Computed values

When magnesium beryllium telluride (MgBe₂Te₃) (Cmc2₁, orthorhombic) is calculated with r2SCAN+rVV10, the E_form is -0.62 eV per atom.
We ran DFT-r2SCAN on Ba2Mg6PdZn (Fm-3m) and found that its electric field gradient Vzz at Ba is 0.00 ×10²¹ V/m², its electric field gradient Vzz at Mg is -2.86 ×10²¹ V/m², its (Vxx − Vyy)/Vzz at the Mg site is 0.00, its unsigned quadrupole coupling constant (QCC) of Mg is 13.7 MHz, its max. NQR freq. (Mg) is 4.12 MHz and its electric field gradient Vzz at Pd is 0.00 ×10²¹ V/m².
We ran r2SCAN+rVV10 on amorphous Zr75Ba25 oxide (remark: a learned potential made the glass) and found that its κ_min (Cahill-Pohl, 300 K) is 0.86 W/(m·K), its high-T Cahill-Watson-Pohl minimum thermal conductivity is 0.94 W/(m·K), its longitudinal acoustic (LA) sound velocity vLA is 4.89 km s⁻¹ and its transverse speed of sound is 2.63 km s⁻¹.
We ran r2SCAN+U+rVV10 on rubidium thallium chromium chloride (Rb₃Tl₃CrCl₈) (C2/m, monoclinic) and found that its density of states effective mass for electrons is 3.6 m0, its effective conduction band density of states (300 K) is 1.7e+20 per cm³, its energy separation to the next conduction band of the same spin is 0.90 eV, its separation between the spin-up and spin-down conduction band minima is 0.74 eV, its effective hole mass is 22 m0 and its hole density-of-states effective mass is 7.1 m0.
When Hf3AsN (Cmcm) is calculated with DFT-r2SCAN, the absorptive part of the interband relative permittivity at 3 eV is 12 and the absorptive part of the interband relative permittivity at 5 eV is 9.1.
When lanthanum neodymium oxide (La₁₃Nd₆O₂₈) (P-3m1, trigonal) is calculated with DFT-r2SCAN, the density ρ is 6.80 g/cm^3 and the ΔE vs. competing phases is 46 meV/atom.
When lanthanum iron palladium nitride (La₂FePdN) (P4/mmm, tetragonal) is calculated with r2SCAN + spin-orbit coupling, the Fe orbital moment for magnetization along the c axis is 0.057 μB, the Pd orbital moment for magnetization along the c axis is -0.005 μB, the Fe orbital moment for magnetization along the a axis is 0.035 μB and the Pd orbital moment for magnetization along the a axis is -0.001 μB.
We ran DFT-HSE06 on Zn5Al6SiO16 (P2/m) and found that its theoretical minimum vertical gap between the valence and conduction bands is 4.99 eV, its density ρ is 4.83 g/cm^3 and its ΔE vs. competing phases is 35 meV/atom.